Calculated properties

r2SCAN predicts that Ag2 O6 Te1 Zr1 in R-3 has a high-frequency edge of the phonon DOS of 820 cm-1, a mean phonon frequency of 313 cm-1, a Debye temperature from the first moment of the phonon density of states of 600 K, a maximum phonon gap of 96 cm-1, a zero-point energy of 58.2 meV atom⁻¹ and a gravimetric heat capacity at constant volume (298 K) of 0.377 J g⁻¹ K⁻¹.

r2SCAN gives chlorosodalite (Na4Al3Si3O12Cl) a high-frequency edge of the phonon DOS of 1081 cm-1, a mean phonon frequency of 448 cm-1, a Debye temperature from the first moment of the phonon density of states of 859 K, a maximum phonon gap of 184 cm-1, a zero-point energy of 83.2 meV atom⁻¹ and a gravimetric heat capacity at constant volume (298 K) of 0.811 J g⁻¹ K⁻¹.

r2SCAN gives Ag1 Cu1 F6 in R-3 a high-frequency edge of the phonon DOS of 569 cm-1, a zone-center wavenumber νLO of the highest longitudinal mode of 569 cm-1, a mean phonon frequency of 281 cm-1, a Debye temperature from the first moment of the phonon density of states of 538 K, a maximum phonon gap of 52 cm-1 and a zero-point energy of 52.2 meV atom⁻¹.

r2SCAN+U gives columbite CoNb2O6 a high-frequency edge of the phonon DOS of 877 cm-1, a mean phonon frequency of 373 cm-1, a Debye temperature from the first moment of the phonon density of states of 715 K, a maximum phonon gap of 0 cm-1, a zero-point energy of 69.3 meV atom⁻¹ and a gravimetric heat capacity at constant volume (298 K) of 0.497 J g⁻¹ K⁻¹.

r2SCAN+rVV10 gives In3AlSb4 in I-42m a high-frequency edge of the phonon DOS of 309 cm-1, a zone-center wavenumber νLO of the highest longitudinal mode of 309 cm-1, a mean phonon frequency of 138 cm-1, a Debye temperature from the first moment of the phonon density of states of 265 K, a maximum phonon gap of 107 cm-1 and a zero-point energy of 25.7 meV atom⁻¹.

r2SCAN gives CaCu5-type LaCu5 a high-frequency edge of the phonon DOS of 250 cm-1, a mean phonon frequency of 138 cm-1, a Debye temperature from the first moment of the phonon density of states of 264 K, a maximum phonon gap of 0 cm-1, a zero-point energy of 25.6 meV atom⁻¹ and a gravimetric heat capacity at constant volume (298 K) of 0.315 J g⁻¹ K⁻¹. In the lab, it shows a Debye temperature of 258.9 K (Haucke compound, polycrystal, calorimetric, low-temperature calorimetry).

r2SCAN+rVV10 gives SrMnGe in P4/nmm (remark: may be too low, without LO-TO splitting) a high-frequency edge of the phonon DOS of 219 cm-1.

r2SCAN+rVV10 gives C4H14O6P2Sn in P21/c a high-frequency edge of the phonon DOS of 3163 cm-1, a mean phonon frequency of 1081 cm-1, a Debye temperature from the first moment of the phonon density of states of 2075 K, a maximum phonon gap of 957 cm-1, a zero-point energy of 201.1 meV atom⁻¹ and a gravimetric heat capacity at constant volume (298 K) of 0.867 J g⁻¹ K⁻¹.

r2SCAN gives Al5 Co6 Ga1 in Cmmm a high-frequency edge of the phonon DOS of 423 cm-1, a mean phonon frequency of 268 cm-1, a Debye temperature from the first moment of the phonon density of states of 514 K, a maximum phonon gap of 19 cm-1, a zero-point energy of 49.9 meV atom⁻¹ and a gravimetric heat capacity at constant volume (298 K) of 0.463 J g⁻¹ K⁻¹.

r2SCAN gives Ca2 Ga1 Mn1 S5 in Cmc21 (remark: may be too low, without LO-TO splitting) a high-frequency edge of the phonon DOS of 409 cm-1.

r2SCAN gives Na3Al(HPO4)(PO4)(OH) in C2/m a high-frequency edge of the phonon DOS of 3777 cm-1, a zone-center wavenumber νLO of the highest longitudinal mode of 3777 cm-1, a mean phonon frequency of 600 cm-1, a Debye temperature from the first moment of the phonon density of states of 1151 K, a maximum phonon gap of 1646 cm-1 and a zero-point energy of 111.6 meV atom⁻¹.

r2SCAN gives KCuF3 in P4/mbm a high-frequency edge of the phonon DOS of 558 cm-1, a zone-center wavenumber νLO of the highest longitudinal mode of 558 cm-1, a mean phonon frequency of 221 cm-1, a Debye temperature from the first moment of the phonon density of states of 424 K, a maximum phonon gap of 0 cm-1 and a zero-point energy of 41.1 meV atom⁻¹.

r2SCAN gives Br1 F4 K1 in I4/mcm a high-frequency edge of the phonon DOS of 581 cm-1, a zone-center wavenumber νLO of the highest longitudinal mode of 581 cm-1, a mean phonon frequency of 217 cm-1, a Debye temperature from the first moment of the phonon density of states of 417 K, a maximum phonon gap of 84 cm-1 and a zero-point energy of 40.4 meV atom⁻¹.

r2SCAN+U gives Mn1 O7 P2 Sr1 in P21/c a high-frequency edge of the phonon DOS of 1194 cm-1, a zone-center wavenumber νLO of the highest longitudinal mode of 1194 cm-1, a mean phonon frequency of 470 cm-1, a Debye temperature from the first moment of the phonon density of states of 901 K, a maximum phonon gap of 173 cm-1 and a zero-point energy of 87.4 meV atom⁻¹.

r2SCAN+rVV10 gives FeIn2Se4 in I-42m a high-frequency edge of the phonon DOS of 244 cm-1, a zone-center wavenumber νLO of the highest longitudinal mode of 244 cm-1, a mean phonon frequency of 142 cm-1, a Debye temperature from the first moment of the phonon density of states of 273 K, a maximum phonon gap of 15 cm-1 and a zero-point energy of 26.4 meV atom⁻¹.

r2SCAN gives F6 In1 Sc1 in R-3 a high-frequency edge of the phonon DOS of 644 cm-1, a zone-center wavenumber νLO of the highest longitudinal mode of 644 cm-1, a mean phonon frequency of 271 cm-1, a Debye temperature from the first moment of the phonon density of states of 521 K, a maximum phonon gap of 55 cm-1 and a zero-point energy of 50.5 meV atom⁻¹.

r2SCAN+rVV10 gives Au1 Br2 Cl2 Rb1 in C2/c a high-frequency edge of the phonon DOS of 357 cm-1, a zone-center wavenumber νLO of the highest longitudinal mode of 353 cm-1, a mean phonon frequency of 126 cm-1, a Debye temperature from the first moment of the phonon density of states of 242 K, a maximum phonon gap of 75 cm-1 and a zero-point energy of 23.5 meV atom⁻¹.

r2SCAN+U gives Co1 Ge2 O6 Sr1 in C2/c a high-frequency edge of the phonon DOS of 877 cm-1, a zone-center wavenumber νLO of the highest longitudinal mode of 852 cm-1, a mean phonon frequency of 367 cm-1, a Debye temperature from the first moment of the phonon density of states of 705 K, a maximum phonon gap of 159 cm-1 and a zero-point energy of 68.3 meV atom⁻¹.

r2SCAN+U gives NiSiO3 in C2/c a high-frequency edge of the phonon DOS of 1127 cm-1, a zone-center wavenumber νLO of the highest longitudinal mode of 1127 cm-1, a mean phonon frequency of 473 cm-1, a Debye temperature from the first moment of the phonon density of states of 907 K, a maximum phonon gap of 101 cm-1 and a zero-point energy of 88.0 meV atom⁻¹.

r2SCAN+rVV10 gives Hg1 Mg1 Se2 in P21/m a high-frequency edge of the phonon DOS of 325 cm-1, a zone-center wavenumber νLO of the highest longitudinal mode of 325 cm-1, a mean phonon frequency of 136 cm-1, a Debye temperature from the first moment of the phonon density of states of 261 K, a maximum phonon gap of 0 cm-1 and a zero-point energy of 25.3 meV atom⁻¹.

r2SCAN predicts that Al1 Ga1 Mg1 S4 in I-4 has a high-frequency edge of the phonon DOS of 490 cm-1, a zone-center wavenumber νLO of the highest longitudinal mode of 490 cm-1, a mean phonon frequency of 257 cm-1, a Debye temperature from the first moment of the phonon density of states of 493 K, a maximum phonon gap of 9 cm-1 and a zero-point energy of 47.8 meV atom⁻¹.

r2SCAN predicts that X2-Lu2SiO5 in C2/c has a high-frequency edge of the phonon DOS of 1057 cm-1, a zone-center wavenumber νLO of the highest longitudinal mode of 1054 cm-1, a mean phonon frequency of 406 cm-1, a Debye temperature from the first moment of the phonon density of states of 779 K, a maximum phonon gap of 233 cm-1 and a zero-point energy of 75.5 meV atom⁻¹.

r2SCAN predicts that Dy1 P1 S4 in I41/acd has a high-frequency edge of the phonon DOS of 604 cm-1, a zone-center wavenumber νLO of the highest longitudinal mode of 603 cm-1, a mean phonon frequency of 251 cm-1, a Debye temperature from the first moment of the phonon density of states of 481 K, a maximum phonon gap of 123 cm-1 and a zero-point energy of 46.6 meV atom⁻¹.

r2SCAN gives Ca1 Na2 O8 S2 in C2/c a high-frequency edge of the phonon DOS of 1222 cm-1, a zone-center wavenumber νLO of the highest longitudinal mode of 1221 cm-1, a mean phonon frequency of 455 cm-1, a Debye temperature from the first moment of the phonon density of states of 873 K, a maximum phonon gap of 342 cm-1 and a zero-point energy of 84.6 meV atom⁻¹.